First-principles data

DFT-HSE06 gives a hafnium–oxygen divacancy in baddeleyite-type hafnium oxide (remark: the host may rearrange around v_Hf–v_O(0); the host may rearrange around v_Hf(0)) a binding energy (positive if they attract) (between neutral defects) of 6.19 eV.

DFT-HSE06 gives a complex of a Si-on-N antisite and a Si-on-N antisite in beta-silicon nitride [P63/m] a binding energy (positive if they attract) (Fermi level at the valence band's top) of -0.69 eV, a binding energy (positive if they attract) (Fermi level at mid-gap) of 3.14 eV and a binding energy (positive if they attract) (between neutral defects) of 4.71 eV.